film of Fm-3m AgBr(100) on Pm-3m CsHgF3(100) | r2SCAN+rVV10 with HSE06 band edges | Ev(AgBr) - Ev(CsHgF3) 0.90 eV | Ec(AgBr) - Ec(CsHgF3) 0.51 eV
film of I-42d CdSnP2(110) on F-43m GaAs(110) | r2SCAN+rVV10 (remark: not checked against measurements) | Ev(CdSnP2) - Ev(GaAs) -0.29 eV | Ec(CdSnP2) - Ec(GaAs) -0.37 eV
P-4m2 HgCdTe2(001) [zincblende (100)] on F-43m CdTe(100) | r2SCAN+rVV10 (remark: not checked against measurements) | Ev(HgCdTe2) - Ev(CdTe) 0.20 eV | Ec(HgCdTe2) - Ec(CdTe) -0.67 eV
R-3m KLuS2(0001) on F-43m GaAs(111)B, fit 2 | r2SCAN+rVV10 with HSE06 band edges | Ev(KLuS2) - Ev(GaAs) -1.87 eV | Ec(KLuS2) - Ec(GaAs) 0.102 eV
film of P21/c SrBiO3(011) on P63mc AlN(10-10) | r2SCAN+rVV10 with HSE06 band edges | Ev(SrBiO3) - Ev(AlN) 0.05 eV | Ec(SrBiO3) - Ec(AlN) -4.51 eV
P63mc CdSe(10-10) on R-3m LaCuO2(01-12) | r2SCAN+rVV10 with HSE06 band edges | Ev(CdSe) - Ev(LaCuO2) 0.283 eV | Ec(CdSe) - Ec(LaCuO2) -2.08 eV
film of P4/nmm LaOBr(001) on Pbam PbZrO3(001) | r2SCAN+rVV10 with HSE06 band edges | Ev(LaOBr) - Ev(PbZrO3) -2.49 eV | Ec(LaOBr) - Ec(PbZrO3) -1.00 eV
film of P-4m2 InGaSb2(100) [zincblende (110)] on Pnma MoO3(100) | r2SCAN+rVV10 with HSE06 band edges | Ev(InGaSb2) - Ev(MoO3) 2.53 eV | Ec(InGaSb2) - Ec(MoO3) -0.56 eV
film of Pnma CaSc2O4(001) on P42/mnm SnO2(100) | r2SCAN+rVV10 with HSE06 band edges | Ev(CaSc2O4) - Ev(SnO2) 1.34 eV | Ec(CaSc2O4) - Ec(SnO2) 3.68 eV
film of Imma Zn2SnO4(010) [spinel (110)] on F-43m BAs(110) | r2SCAN+rVV10 with HSE06 band edges | Ev(Zn2SnO4) - Ev(BAs) -2.58 eV | Ec(Zn2SnO4) - Ec(BAs) -1.52 eV
film of R-3m RbSmSe2(10-14) on C2/m SrBi2O4(100) | r2SCAN+rVV10 with HSE06 band edges (remark: 4f levels left out) | Ev(RbSmSe2) - Ev(SrBi2O4) 1.03 eV | Ec(RbSmSe2) - Ec(SrBi2O4) 0.01 eV
R-3m RbYS2(0001) on Fm-3m GeTe(111) | r2SCAN+rVV10 with HSE06 band edges | Ev(RbYS2) - Ev(GeTe) -0.856 eV | Ec(RbYS2) - Ec(GeTe) 2.08 eV